Computed values

Sc$_6$ZnSe$_5$ [C2/m, No. 12] | PBEsol | volume of the unit cell: 471.6 Å³ | number of atoms in the cell: 24
YSc$_3$In$_2$N$_6$ [P2/m, No. 10] | PBEsol | volume of the unit cell (12 atoms): 145.9 Å³
Sc4ZrRh [C2/m] | PET-OMat-S (machine-learned potential) | volume of the unit cell (12 atoms): 260.2 Å³
HfOsSi [F-43m] | LDA | volume of the unit cell: 213.8 Å³ | number of formula units Z: 4
Pd$_2$CuZn$_5$ [I4/mmm, No. 139] | SG4 | volume of the unit cell: 215.1 Å³ | number of formula units Z: 2
Cu$_2$Pd$_3$Te$_4$ [R-3m, No. 166] | r2SCAN+rVV10 | volume of the unit cell (hexagonal axes): 557.8 Å³ | number of formula units Z: 3 | volume per atom: 20.66 Å³
CaAuMnSi2 [I-4m2] | HSE03 | volume of the unit cell: 187.1 Å³ | number of atoms in the cell: 10
ArW2Te4 [P-3m1] | r2SCAN+rVV10 | volume of the unit cell (7 atoms): 191.9 Å³
PdZrF$_8$ [P2$_1$/c, No. 14] | r2SCAN+rVV10 | volume of the unit cell: 468.8 Å³ | number of atoms in the cell: 40 | volume per atom: 11.72 Å³
Na$_2$CuNiO$_4$ [P2/m, No. 10] | r2SCAN+U | volume of the unit cell: 83.36 Å³ | number of atoms in the cell: 8
Cd5S4Se [Cm] | PBEsol | volume of the unit cell: 509.0 Å³ | number of formula units Z: 2
BaCu$_2$Ge$_3$O$_9$·H$_2$O [Cmcm, No. 63] | r2SCAN+U | volume of the unit cell (72 atoms): 837.4 Å³